HfTi₃Mn₂ (P4/mmm) / r2SCAN meta-GGA / bulk modulus 145 GPa
Ba₄SbAs (P4/mmm) / HSE12 / bulk modulus 27 GPa
PrOBr (P4/nmm) / r2SCAN meta-GGA / bulk modulus 34 GPa
ZrPt₈ (I4/mmm) / r2SCAN meta-GGA / bulk modulus 254 GPa
LaScGa₂ (P4/mmm) / HSE06 hybrid DFT / bulk modulus 67 GPa
ilmenite (FeTiO₃) / r2SCAN+rVV10 / bulk modulus 207 GPa; vs measured: bulk modulus 170 GPa (ilmenite)
TaMo₆ (R3̄) / r2SCAN meta-GGA / bulk modulus 263 GPa
Sc₂V₂O₇ (C2/m) / r2SCAN+U / bulk modulus 152 GPa